Within r2SCAN, Si1 Y2 (C2/m) is found to have a volume of 25.8 Å³ per atom.
Within DD-RSH-CAM, an Au self-interstitial (Au_i) in Au2 O10 Se3 (Cmc21) (remark: further charges may be stable) is found to have a transition level above valence band (+2/+1) of 1.20 eV and a transition level below conduction band (+2/+1) of 2.79 eV.